With DFT (r2SCAN), we obtain for intermetallic Zr₅CdBi₃ (112̄2) (No. 193) (remark: perhaps lowered by a distortion) a surface energy of 1.16 J m-2. Calculations on the (116) surface of BeGeP2 (I-42d) with DFT (r2SCAN) yield a surface energy of 1.23 J m-2. Calculations on ilmenite-type lithium metaniobate (0001) (No. 148) (Li-terminated, with 3 O beneath) with DFT (r2SCAN) yield a surface energy of 0.33 J m-2. With r2SCAN+rVV10, we obtain for Cl1 I2 Lu2 (201̄) (No. 12) a surface energy of 0.11 J m-2. Calculations on intermetallic ScCu₃Ga₂ (101̄0) (No. 194) (d_slab = 3.6 Å) with HISS (remark: doubtful: it includes the strain energy of another functional's geometry) yield a surface energy of 1.46 J m-2. With DFT (r2SCAN), we obtain for intermetallic LuZn₂ (001) (No. 74) (terminated by 2 Zn, with Lu beneath) a surface energy of 1.62 J m-2. With hybrid DFT (HSE06), we obtain for the (11-20) surface of Sr2PtAl (R3m) (10.8 Å film) (remark: doubtful: it includes the strain energy of another functional's geometry) a surface energy of 0.64 J m-2. With DFT (r2SCAN), we obtain for Hf8 N2 O1 (111̄) (No. 12) a surface energy of 2.23 J m-2. With DFT (r2SCAN), we obtain for intermetallic CaPd₈ (211) (No. 139) a surface energy of 1.45 J m-2. Calculations on the (100) surface of strontium calcium lutetium oxide SrCa₃Lu₈O₁₆ (No. 6) with DFT (r2SCAN) yield a surface energy of 1.26 J m-2. With DFT (r2SCAN), we obtain for the (101̄) surface of tin silicide SnSi₉ (No. 12) a surface energy of 1.40 J m-2. Calculations on the (10-10) surface of Ta2Mo (P-3m1) (11.9 Å film) with DFT (r2SCAN) yield a surface energy of 2.96 J m-2. Calculations on Ge1 Sn1 Te3 (101̄3) (No. 162) with r2SCAN+rVV10 yield a surface energy of 0.29 J m-2. With DFT (r2SCAN), we obtain for the (103) surface of TbZr2Ru3 (P4/mmm) a surface energy of 2.14 J m-2. With DFT (r2SCAN), we obtain for intermetallic Mn₂Al (101) (No. 139) (d_slab = 10.5 Å) (remark: doubtful) a surface energy of 3.31 J m-2. With DFT (r2SCAN), we obtain for Al1 Ge1 H1 Sr1 (011̄1) (No. 156) (remark: may be polar) a surface energy of 1.08 J m-2. With DFT (r2SCAN), we obtain for the (201) surface of Ni4B3 (P21/c) (no spin) a surface energy of 2.25 J m-2. Calculations on Ge1 S2 Sr3 (312) (No. 12) with r2SCAN+rVV10 yield a surface energy of 0.78 J m-2. Calculations on phosphoric anhydride (010) (No. 15) with DFT (PBEsol) yield a surface energy of 0.63 J m-2. With DFT (r2SCAN), we obtain for intermetallic Zr₂IrPd₅ (111) (No. 123) a surface energy of 2.14 J m-2. With r2SCAN+rVV10, we obtain for the (111) surface of IrSb2 (Pa-3) a surface energy of 1.11 J m-2. With DFT (r2SCAN), we obtain for the (100) surface of Co3PtBe4 (P4/mmm) a surface energy of 2.29 J m-2. With SevenNet-0 (machine-learned potential), we obtain for PbFCl-type BaFI (100) (d_slab = 9.2 Å) a surface energy of 0.29 J m-2. With DFT (PBEsol), we obtain for intermetallic Pd₂AuAg₂In₂ (100) (No. 12) (d_slab = 9.1 Å) (remark: doubtful: the cells may differ in a second way, such as a distortion that only some of them made, so their differences needn't come from the stated change) a surface energy of 1.11 J m-2.